{"compound": "tetragonal VZnGa2", "space_group": "P4/mmm, no. 123", "method": "AM05", "unit cell volume [Å³]": 55.40, "number of atoms in the cell": 4}
{"compound": "tetragonal SrSc3Zn2", "space_group": "P4/mmm, no. 123", "method": "DFT-r2SCAN", "unit cell volume [Å³]": 144.3, "number of atoms in the cell": 6, "volume per atom [Å³]": 24.06}
{"compound": "hexagonal Hf3Cu4Ge2", "space_group": "P-62m, no. 189", "method": "DFT-r2SCAN", "unit cell volume (9 atoms) [Å³]": 138.0}
{"compound": "tetragonal Fe5Co3Pt2", "space_group": "P4/mmm, no. 123", "method": "SevenNet-l3i5 (machine-learned potential)", "unit cell volume [Å³]": 122.2, "number of formula units Z": 1, "volume per atom [Å³]": 12.22}
{"compound": "orthorhombic TiCu6Al", "space_group": "Pmm2, no. 25", "method": "PET-OMat-S (machine-learned potential)", "unit cell volume [Å³]": 101.0, "number of formula units Z": 1, "volume per atom [Å³]": 12.62}
{"compound": "Pd2AgSn2", "space_group": "P3m1", "method": "DFT-PBEsol", "unit cell volume [Å³]": 95.31, "number of atoms in the cell": 5}
{"compound": "orthorhombic Ag2SnPbTe4", "space_group": "Fmm2, no. 42", "method": "PET-OMat-S (machine-learned potential)", "unit cell volume (32 atoms) [Å³]": 1198, "volume per atom [Å³]": 37.44}
{"compound": "tetragonal Hf2Fe4SnC", "space_group": "P4/mmm, no. 123", "method": "PET-OMat-S (machine-learned potential)", "unit cell volume (8 atoms) [Å³]": 105.1}
{"compound": "Pb4Sn2SeTe5", "space_group": "P3m1", "method": "DFT-r2SCAN", "unit cell volume [Å³]": 396.9, "number of formula units Z": 1}
{"compound": "VRh", "space_group": "Pm-3m", "method": "MS2", "unit cell volume [Å³]": 28.01, "number of atoms in the cell": 2}
{"compound": "orthorhombic Na2Ga2GeS6", "space_group": "Fdd2, no. 43", "method": "vdW-DF3-opt2", "unit cell volume [Å³]": 2056, "number of atoms in the cell": 88}
{"compound": "tetragonal ScHf5Si4", "space_group": "P4/m, no. 83", "method": "DFT-r2SCAN", "unit cell volume [Å³]": 180.8, "number of formula units Z": 1}
{"compound": "Tl4O4ClFI2", "space_group": "Fmm2", "method": "rVV10", "unit cell volume (Z = 4) [Å³]": 1116}
{"compound": "monoclinic SbSO2F5", "space_group": "Cc, no. 9", "method": "r2SCAN+D4", "unit cell volume [Å³]": 573.8, "number of formula units Z": 4}
{"compound": "triclinic Pr2Mo4O15", "space_group": "P-1, no. 2", "method": "DFT-r2SCAN", "unit cell volume [Å³]": 654.8, "number of atoms in the cell": 42}
{"compound": "tetragonal ordered Sn0.5Ge0.5Te", "space_group": "P4/mmm, no. 123", "method": "DFT (LDA)", "unit cell volume [Å³]": 113.5, "number of atoms in the cell": 4}
{"compound": "Y2AsSb", "space_group": "P63/mmc", "method": "DFT-PBEsol", "unit cell volume (8 atoms) [Å³]": 211.5, "volume per atom [Å³]": 26.44}
{"compound": "cubic LiVOsSn", "space_group": "F-43m, no. 216", "method": "DFT-r2SCAN", "unit cell volume [Å³]": 236.3, "number of atoms in the cell": 16}
{"compound": "CuCsClI", "space_group": "P4/mmm", "method": "LDA+U", "unit cell volume [Å³]": 145.6, "number of formula units Z": 1, "volume per atom [Å³]": 36.40}
{"compound": "monoclinic Sb2STeSe", "space_group": "P2/m, no. 10", "method": "vdW-DF2", "unit cell volume [Å³]": 321.4, "number of formula units Z": 2}
{"compound": "tetragonal ordered Nb0.875Ta0.125", "space_group": "I4/mmm, no. 139", "method": "DFT-PBEsol", "unit cell volume [Å³]": 280.4, "number of atoms in the cell": 16}
{"compound": "Fe5Ni", "space_group": "P-6m2", "method": "DFT-PBE", "remark": "not the ground state; doubtful", "unit cell volume [Å³]": 62.94, "number of formula units Z": 1}
{"compound": "cubic chromium diselenide", "space_group": "Pa-3, no. 205", "method": "HISS", "unit cell volume [Å³]": 231.2, "number of formula units Z": 4, "volume per atom [Å³]": 19.27}
{"compound": "rhombohedral Sc3S2Cl2", "space_group": "R-3m, no. 166", "method": "DFT-r2SCAN", "unit cell volume (hexagonal axes, 21 atoms) [Å³]": 428.0}